Computed values

Q: What does r²SCAN give for monoclinic BiRuSe (space group P2_1/c) (temp. 600 K)?
A: The median mean free path of heat carriers is 55 nm, the median group speed of heat-conducting phonon modes is 2.4 km s⁻¹ and the median phonon scattering time for heat-carrying modes is 20 ps.

Task: estimate the r2SCAN shifted to the HSE06 gap result for CuTa2O6 (space group C2/m).
Answer: n_b(589 nm) 1.99, index of refraction at 589 nm for light polarized 11° from the c-axis 2.05 and refractive index at 589 nm for light polarized at 35° to a 2.15

Task: estimate the PBEsol+D3(BJ) result for monoclinic Al2TeS4 (space group C2/m) (+1.5% shear, axes [010] and [100]).
Answer: calculated minimum direct band gap 1.685 eV

Task: estimate the r2SCAN+rVV10 with HSE06 band edges result for a film of I-42d AgGaS2(101) on I-42d ZnSnP2(100).
Answer: hole barrier from AgGaS2 into ZnSnP2 -0.32 eV and electron barrier from ZnSnP2 into AgGaS2 0.24 eV

Task: estimate the HSE result for CeAgTeSe (space group R-3m).
Answer: calculated band gap E_g 2.23 eV

Q: What does r2SCAN+rVV10 give for rhombohedral TlSrSCl (space group R3m)?
A: The energy offset between the first and second valence bands is 0.55 eV.

Task: estimate the r2SCAN+rVV10 with HSE06 band edges result for a film of Pm-3m Ca3PN(110) on Pnma YScO3(001).
Answer: hole barrier from Ca3PN into YScO3 4.23 eV and electron barrier from YScO3 into Ca3PN -0.46 eV

Task: estimate the r²SCAN result for ScHf2Ni9 (space group P4/mmm).
Answer: single-crystal elastic constant C11 273 GPa, single-crystal elastic constant C12 145 GPa, single-crystal elastic constant C13 140 GPa, single-crystal elastic constant C33 272 GPa, single-crystal elastic constant C44 115 GPa and single-crystal elastic constant C66 116 GPa